DFT results

crystal  symmetry  case  functional  remark  result
LiZnPO4·H2O  Pna21  electrons  r2SCAN + spin-orbit coupling  -  peak relaxation-time-normalized power factor at 300 K 3.0 ×10¹⁰ W/(m K² s); peak relaxation-time-normalized power factor at 600 K 8.4 ×10¹⁰ W/(m K² s); peak relaxation-time-normalized power factor at 900 K 16 ×10¹⁰ W/(m K² s)
ScRh5In4  P4/mmm  -  r²SCAN  elastically unstable  mass density 10.3 g/cm^3
RbZn(HSeO3)2Br  P2/c  electrons  r2SCAN + spin-orbit coupling  -  maximum PF/τ at 300 K with a Seebeck coefficient of at least 100 μV/K in magnitude 4.9 ×10¹⁰ W/(m K² s)
RbSbB2O6  Pmn21  -  r²SCAN  has imaginary modes; without LO-TO splitting  highest optical phonon frequency at Γ 1499 1/cm
K2NaIrH6  Fm-3m  (110) biaxial strain, ε = +1.6%  PBEsol  -  computed minimum direct band gap 2.372 eV
Ag3MoO3F3  R3  p-type carriers  r2SCAN + spin-orbit coupling  -  peak relaxation-time-normalized power factor at 300 K 13 ×10¹⁰ W/(m K² s); peak relaxation-time-normalized power factor at 600 K 19 ×10¹⁰ W/(m K² s); peak relaxation-time-normalized power factor at 900 K 19 ×10¹⁰ W/(m K² s)
CuSi3  Pmma  -  r²SCAN  -  mass density 3.50 g/cm^3; decomposition energy ΔEd (compound minus competing phases) 36 meV/atom; cohesive energy 4.46 eV per atom; DOS at the Fermi level 0.10 per eV per atom
C10H12INO6S  P1  -  r2SCAN+rVV10  -  electron density-of-states effective mass 7.0 m0; 300 K effective density of conduction-band states NC 4.7e+20 per cm³; energy separation to the next conduction band 0.03 eV; valence-band hole effective mass 21 m0; hole DOS mass mdh 10 m0; valence band effective density of states Nv at 300 K 8.4e+20 per cm³
Ga3As2Se  P-3m1  -  SevenNet-l3i5 (machine-learned potential)  -  Voigt–Reuss–Hill shear modulus 19.83 GPa; VRH Young's modulus 53.70 GPa; second-order elastic constant C11 84.07 GPa; second-order elastic constant C12 49.12 GPa; second-order elastic constant C13 48.91 GPa; second-order elastic constant C33 90.95 GPa
UAg2Si2  I4/mmm  -  HSEsol  -  computed E_gap 0.00 eV
Ga3PTe3  Cm  conduction electrons  HSE06 + spin-orbit coupling  -  thermopower at 900 K for a doping level of 1e+18 cm⁻³ -186 μV K⁻¹; thermopower at 900 K for a doping level of 1e+19 cm⁻³ -302 μV K⁻¹; thermopower at 900 K for a doping level of 1e+20 cm⁻³ -196 μV K⁻¹; thermopower at 900 K for a doping level of 1e+21 cm⁻³ -78 μV K⁻¹
MgZnAl  P-62m  -  r²SCAN  -  absolute value of eQV_zz/h at the aluminum nucleus 1.48 MHz; highest NQR transition frequency for Al 0.435 MHz
Mn2CrCGe  I4/mcm  -  SevenNet-l3i5 (machine-learned potential)  -  second-order elastic constant C11 302.9 GPa; second-order elastic constant C12 179.3 GPa; second-order elastic constant C13 118.4 GPa; second-order elastic constant C33 235.3 GPa; second-order elastic constant C44 -68.73 GPa
NpCo2GeC  Cmcm  237Np nuclear gamma resonance (NGR) spectrum  r²SCAN  -  Np IS vs. NpAl2 7 mm/s
Sc2SbSe  R-3m  -  r²SCAN  -  worst-axis ρ0λ 17.3 ×10⁻¹⁶ Ω m²
FeCoPt4Ni4  P4mm  -  PET-OMat-S (machine-learned potential)  -  second-order elastic constant C44 108.8 GPa; Hill-averaged Poisson ratio 0.317; longitudinal sound velocity vl (polycrystalline) 4.571 km s⁻¹; polycrystalline shear wave velocity 2.364 km s⁻¹; θD from the mean sound velocity 335.3 K
Sm6US12  R-3  -  r2SCAN+rVV10 shifted to the HSE06 gap  -  n(0) 2.53; high-frequency relative permittivity 6.40; n at 589 nm 2.78; long-wavelength refractive-index anisotropy 0.044; birefringence Δn at 589 nm 0.079; E_onset (direct absorption, α = 1/μm) 2.39 eV
Al0.8Zr0.2O1.6 on top of 4H-SiC  -  -  r2SCAN with hybrid band edges  a learned potential made the glass  VBO (hole barrier) 2.56 eV
aluminum sulfide (Al2S3)  C2/m  -  r²SCAN  -  effective mass of holes in a direction inclined at 8° to [101] 0.39 m0; effective mass of holes in a direction inclined at 7° to [10−1] 1.3 m0; b-axis hole effective mass 5.2 m0
LaCu2GaAl  P4/nmm  -  r²SCAN  -  abs. cross section per particle volume (small sphere in water, 400–700 nm) 24 μm²/μm³; abs. cross section per particle volume (small sphere in water, 700–1350 nm) 5.3 μm²/μm³
YCuSeS  P3m1  -  r²SCAN  -  effective mass of electrons 0.93 m0
ordered Hg0.8Cd0.2Te0.2Se0.8  I-4m2  -  r2SCAN + spin-orbit coupling  The undoped crystal's own electrons and holes change the coefficient by 10 μV/K or more up to 10¹⁹ per cm³ at 300 K, up to 10²⁰ at 600 K and up to 10²⁰ at 900 K, and the second set's often at heavier doping and lower temperature too. Those values, of which some even have their sign reversed, hang on the gap, and on giving electrons and holes the same relaxation time. r2SCAN can close a real gap  intrinsic Seebeck coefficient at 300 K with DOS scattering -119 μV K⁻¹; intrinsic Seebeck coefficient at 600 K with DOS scattering -92 μV K⁻¹; intrinsic Seebeck coefficient at 900 K with DOS scattering -79 μV K⁻¹
kyanite (Al2SiO5)  -  oxygen vacancy, 2i site at (0.44, 0.72, 0.94)  r2SCAN with HSE06 band edges  further charges may be stable  E(2+/+) - E_VBM 2.66 eV; E_CBM - E(2+/+) 5.04 eV; E(+/0) - E_VBM 3.30 eV; E_CBM - E(+/0) 4.40 eV
La4RuPt  C2/c  -  r²SCAN  -  abs. cross section per particle volume (small sphere in water, 400–700 nm) 16 μm²/μm³; abs. cross section per particle volume (small sphere in water, 700–1350 nm) 7.6 μm²/μm³